Calculated properties

Q: What does r2SCAN+rVV10 give for AgCd2InS4 (No. 8)?
A: The stiffness matrix element C11 is 81.5 GPa, the stiffness matrix element C12 is 46.8 GPa, the stiffness matrix element C13 is 49.2 GPa, the stiffness matrix element C22 is 82.5 GPa, the stiffness matrix element C23 is 50.7 GPa and the stiffness matrix element C33 is 77.7 GPa.

Task: estimate the r2SCAN result for FeSeS (No. 10).
Answer: stiffness matrix element C44 88.2 GPa, stiffness matrix element C55 118 GPa, stiffness matrix element C66 122 GPa, stiffness matrix element C15 13.6 GPa, stiffness matrix element C25 0.1 GPa and stiffness matrix element C35 -5.4 GPa

Task: estimate the r2SCAN result for AgGeSbO5 (C2/c).
Answer: stiffness matrix element C11 139 GPa, stiffness matrix element C12 87.9 GPa, stiffness matrix element C13 75.7 GPa, stiffness matrix element C22 248 GPa, stiffness matrix element C23 94.3 GPa and stiffness matrix element C33 218 GPa

Q: What does r2SCAN+U give for SrCa2VF8 (No. 10)?
A: The stiffness matrix element C46 is 2.4 GPa.

Q: What does r2SCAN give for Mg2CuAu4In (R-3m)?
A: The stiffness matrix element C11 is 169 GPa, the stiffness matrix element C12 is 87.9 GPa, the stiffness matrix element C13 is 74.3 GPa, the stiffness matrix element C33 is 156 GPa, the stiffness matrix element C44 is 17.3 GPa and the stiffness matrix element C14 is -24.1 GPa.

Task: estimate the r2SCAN+rVV10 result for RhBi3Te (No. 11).
Answer: stiffness matrix element C44 9.1 GPa, stiffness matrix element C55 12.1 GPa, stiffness matrix element C66 3.1 GPa, stiffness matrix element C15 3.0 GPa and stiffness matrix element C35 -9.9 GPa

Task: estimate the r2SCAN result for ScWIr6 (P4/mmm).
Answer: stiffness matrix element C11 601 GPa, stiffness matrix element C12 111 GPa, stiffness matrix element C13 226 GPa, stiffness matrix element C33 526 GPa, stiffness matrix element C44 259 GPa and stiffness matrix element C66 141 GPa

Q: What does r2SCAN give for Ti2IrAu2 (Cmmm) (remark: elastically unstable)?
A: The stiffness matrix element C11 is 261 GPa, the stiffness matrix element C12 is 137 GPa, the stiffness matrix element C13 is 102 GPa, the stiffness matrix element C22 is 245 GPa, the stiffness matrix element C23 is 118 GPa and the stiffness matrix element C33 is 251 GPa.